- V9Sb7O32 (P-1): HSE06 maximum absolute site-projected moment within V spheres 1.54 Bohr magnetons
- Ca2Sc2Pb2O (I4/mmm): r2SCAN bulk modulus B 62 GPa
- FrRb3I4 (Cmmm): r2SCAN+rVV10 mean Bader atomic volume of francium 46.2 Å3, mean Bader atomic volume of rubidium 31.5 Å3, mean Bader atomic volume of iodine 64.5 Å3
- Pd3VSe4 (P-43m): r2SCAN+SOC Pd orbital moment for magnetization along the a axis 0.008 Bohr magnetons